DFT results

1. Th2CP (R-3m): r²SCAN principal EFG component V_zz at the P site 0.01 ×10²¹ V/m²
2. zirconium niobium selenide (ZrNbSe₄) (C2/m, no. 12): r2SCAN+rVV10 principal EFG component V_zz at the Zr site -4.76 ×10²¹ V/m², asymmetry parameter of the electric field gradient at Zr 0.33, abs(C_Q) for Zr 20.3 MHz, highest-frequency Zr NQR line 5.95 MHz, principal EFG component V_zz at the Nb site -5.98 ×10²¹ V/m², asymmetry parameter of the electric field gradient at Nb 0.39
3. thallium yttrium telluride (Tl₉YTe₆) (I4/m, no. 87): r2SCAN+rVV10 principal EFG component V_zz at the Y site -3.14 ×10²¹ V/m², asymmetry parameter of the electric field gradient at Y 0.00
4. barium calcium ruthenium oxide (Ba₂CaRuO₆) (Fm-3m, no. 225): r²SCAN principal EFG component V_zz at the Ca site 0.00 ×10²¹ V/m², principal EFG component V_zz at the Ru site 0.00 ×10²¹ V/m², principal EFG component V_zz at the O site 3.69 ×10²¹ V/m², asymmetry parameter of the electric field gradient at O 0.00, abs(C_Q) for O 2.29 MHz
5. sodium lutetium chloride (NaLuCl₄) (Pbcn, no. 60): r2SCAN+rVV10 principal EFG component V_zz at the Na site -0.27 ×10²¹ V/m², asymmetry parameter of the electric field gradient at Na 0.53, abs(C_Q) for Na 0.678 MHz, highest-frequency Na NQR line 0.354 MHz, principal EFG component V_zz at the Lu site 5.22 ×10²¹ V/m², asymmetry parameter of the electric field gradient at Lu 0.07
6. Pt₂O₂F₃ (C2/c, no. 15): r²SCAN principal EFG component V_zz at the O site -20.2 ×10²¹ V/m², asymmetry parameter of the electric field gradient at O 0.09, abs(C_Q) for O 12.5 MHz, highest-frequency O NQR line 3.75 MHz
7. PbCu2GeS4 (I-42m): r²SCAN principal EFG component V_zz at the Pb site 24.7 ×10²¹ V/m², asymmetry parameter of the electric field gradient at Pb 0.00, principal EFG component V_zz at the Cu site 3.41 ×10²¹ V/m², asymmetry parameter of the electric field gradient at Cu 0.00, abs(C_Q) for Cu 18.1 MHz, highest-frequency Cu NQR line 9.07 MHz
8. strontium indium phosphide (Sr₁₁InP₉) (Iba2, no. 45): r2SCAN+rVV10 principal EFG component V_zz at the In site -4.60 ×10²¹ V/m², asymmetry parameter of the electric field gradient at In 0.34, abs(C_Q) for In 85.9 MHz, highest-frequency In NQR line 14.2 MHz
9. ZrTi2Rh2In3 (Amm2): r²SCAN principal EFG component V_zz at the Zr site 7.90 ×10²¹ V/m², asymmetry parameter of the electric field gradient at Zr 0.28, abs(C_Q) for Zr 33.6 MHz, highest-frequency Zr NQR line 9.94 MHz, principal EFG component V_zz at the Ti site 3.46 ×10²¹ V/m², asymmetry parameter of the electric field gradient at Ti 0.35
10. strontium copper scandium sulfide (SrCuScS₃) (Cmcm, no. 63): r²SCAN principal EFG component V_zz at the Sr site 1.55 ×10²¹ V/m², asymmetry parameter of the electric field gradient at Sr 0.08, abs(C_Q) for Sr 11.4 MHz, highest-frequency Sr NQR line 1.90 MHz, principal EFG component V_zz at the Cu site 0.88 ×10²¹ V/m², asymmetry parameter of the electric field gradient at Cu 0.82
11. intermetallic Nb₅Cu (P4/mmm, no. 123): r²SCAN principal EFG component V_zz at the Cu site 0.19 ×10²¹ V/m², asymmetry parameter of the electric field gradient at Cu 0.00, abs(C_Q) for Cu 1.01 MHz, highest-frequency Cu NQR line 0.507 MHz
12. francium sodium thallium iodide (Fr₂NaTlI₆) (Fm-3m, no. 225): r2SCAN+rVV10 principal EFG component V_zz at the Fr site 0.00 ×10²¹ V/m², principal EFG component V_zz at the Na site 0.00 ×10²¹ V/m², principal EFG component V_zz at the Tl site 0.00 ×10²¹ V/m², principal EFG component V_zz at the I site 44.2 ×10²¹ V/m², asymmetry parameter of the electric field gradient at I 0.00, abs(C_Q) for I 736 MHz
13. BaTiSiO₅ (C2/c, no. 15): r²SCAN principal EFG component V_zz at the Ba site 16.1 ×10²¹ V/m², asymmetry parameter of the electric field gradient at Ba 0.51, abs(C_Q) for Ba 92.2 MHz, highest-frequency Ba NQR line 48.1 MHz, principal EFG component V_zz at the Ti site -11.1 ×10²¹ V/m², asymmetry parameter of the electric field gradient at Ti 0.62
14. intermetallic SrLaRh₂Al₄ (Amm2, no. 38): r²SCAN principal EFG component V_zz at the Sr site -7.43 ×10²¹ V/m², asymmetry parameter of the electric field gradient at Sr 0.85, abs(C_Q) for Sr 54.8 MHz, highest-frequency Sr NQR line 8.57 MHz, principal EFG component V_zz at the La site 9.90 ×10²¹ V/m², asymmetry parameter of the electric field gradient at La 0.62
15. palladium ruthenium oxide (PdRuO₄) (Cmmm, no. 65): r²SCAN principal EFG component V_zz at the Ru site 8.27 ×10²¹ V/m², asymmetry parameter of the electric field gradient at Ru 0.41, abs(C_Q) for Ru 92.0 MHz, highest-frequency Ru NQR line 26.8 MHz
16. lanthanum palladium iridium oxide (LaPdIrO₆) (P-31c, no. 163): r²SCAN principal EFG component V_zz at the La site -8.12 ×10²¹ V/m², asymmetry parameter of the electric field gradient at La 0.00, abs(C_Q) for La 40.4 MHz, highest-frequency La NQR line 8.67 MHz, principal EFG component V_zz at the O site -9.34 ×10²¹ V/m², asymmetry parameter of the electric field gradient at O 0.60
17. Mg₂SnGeN₄ (Pmn2₁, no. 31): r²SCAN principal EFG component V_zz at the Mg site -0.86 ×10²¹ V/m², asymmetry parameter of the electric field gradient at Mg 0.50, abs(C_Q) for Mg 4.15 MHz, highest-frequency Mg NQR line 1.19 MHz, principal EFG component V_zz at the Sn site 4.16 ×10²¹ V/m², asymmetry parameter of the electric field gradient at Sn 0.30
18. strontium indium bismuth nitride (Sr₂InBiN) (P4/mmm, no. 123): r2SCAN+rVV10 principal EFG component V_zz at the N site 9.45 ×10²¹ V/m², asymmetry parameter of the electric field gradient at N 0.00, abs(C_Q) for N 4.67 MHz, highest-frequency N NQR line 3.50 MHz
19. intermetallic TbNb₆Sn₆ (P6/mmm, no. 191): r²SCAN principal EFG component V_zz at the Nb site -11.0 ×10²¹ V/m², asymmetry parameter of the electric field gradient at Nb 0.93, abs(C_Q) for Nb 85.3 MHz, highest-frequency Nb NQR line 13.2 MHz
20. intermetallic Ca₂Zn₃Bi₄ (Cmce, no. 64): r2SCAN+rVV10 principal EFG component V_zz at the Ca site 0.79 ×10²¹ V/m², asymmetry parameter of the electric field gradient at Ca 0.51, abs(C_Q) for Ca 0.775 MHz, highest-frequency Ca NQR line 0.162 MHz
21. cesium tungsten fluoride (Cs₃WF₆) (P4/mnc, no. 128): r2SCAN+U principal EFG component V_zz at the W site 2.08 ×10²¹ V/m², asymmetry parameter of the electric field gradient at W 0.00
22. lithium silver technetium fluoride (Li₂AgTcF₈) (Cmmm, no. 65): r²SCAN principal EFG component V_zz at the Li site -0.07 ×10²¹ V/m², asymmetry parameter of the electric field gradient at Li 0.25, abs(C_Q) for Li 0.067 MHz, highest-frequency Li NQR line 0.034 MHz, principal EFG component V_zz at the Ag site 10.4 ×10²¹ V/m², asymmetry parameter of the electric field gradient at Ag 0.34
23. AuRuF6 (C2/m): r2SCAN+rVV10 principal EFG component V_zz at the Ru site 8.03 ×10²¹ V/m², asymmetry parameter of the electric field gradient at Ru 0.37, abs(C_Q) for Ru 89.3 MHz, highest-frequency Ru NQR line 26.1 MHz
24. C₆H₈N₂ (P2₁/c, no. 14): r2SCAN+rVV10 principal EFG component V_zz at the N site -10.2 ×10²¹ V/m², asymmetry parameter of the electric field gradient at N 0.44, abs(C_Q) for N 5.04 MHz, highest-frequency N NQR line 4.34 MHz